First-principles data

We ran DFT (PBEsol) on Rb3K2CuAs2 (R-3m) and found that its volume of the unit cell (hexagonal axes, 24 atoms) is 766.1 Å³.
When Co2MnSiO6 (Pna21) is calculated with r2SCAN+U, the volume of the unit cell (Z = 4) is 398.0 Å³ and the volume per atom is 9.950 Å³.
When AlB2As3 (P3m1) is calculated with DFT (r2SCAN), the volume of the unit cell is 99.84 Å³ and the number of formula units Z is 1.
When HfTa2Mn2Ga6 (Pmmn) is calculated with DFT (PBE), the volume of the unit cell (22 atoms) is 345.0 Å³ and the volume per atom is 15.68 Å³.
When TaW3Si8 (Pmmm) is calculated with MACE-MPA-0 (machine-learned potential), the volume of the unit cell (Z = 1) is 164.5 Å³ and the volume per atom is 13.71 Å³.
We ran r2SCAN+rVV10 on Ca5Si6O17·6H2O (Cm) and found that its volume of the unit cell is 928.3 Å³ and its number of atoms in the cell is 92.
When CrNb15O13 (P4/mmm) is calculated with DFT (r2SCAN), the volume of the unit cell (29 atoms) is 372.6 Å³.
We ran DFT (r2SCAN) on Y2Mn2AsPO2 (P4mm) and found that its volume of the unit cell (8 atoms) is 133.4 Å³ and its volume per atom is 16.68 Å³.
We ran DFT (r2SCAN) on CsCl-type RuGa and found that its volume of the unit cell (2 atoms) is 26.98 Å³ and its volume per atom is 13.49 Å³.
When Mg3CdHgSSe4 (Pm) is calculated with DFT (PBEsol), the volume of the unit cell (20 atoms) is 527.2 Å³ and the volume per atom is 26.36 Å³.
When Na2ZnGe2Se6 (I4/mcm) is calculated with r2SCANh, the volume of the unit cell is 1165 Å³ and the number of atoms in the cell is 44.
When Cu2V6O15 (P-1) is calculated with DFT (r2SCAN), the volume of the unit cell (23 atoms) is 265.9 Å³.
When SrSn2Sb2 (C2/m) is calculated with r2SCAN+rVV10, the volume of the unit cell (Z = 2) is 321.4 Å³.
When AlSiO3 (P-31m) is calculated with DFT (r2SCAN), the volume of the unit cell is 107.4 Å³ and the number of formula units Z is 2.
When NdIrGeSi (Cmcm) is calculated with DFT (r2SCAN), the volume of the unit cell (16 atoms) is 310.7 Å³.
We ran DFT (r2SCAN) on UPb3 (Pm-3m) and found that its volume of the unit cell (4 atoms) is 114.8 Å³.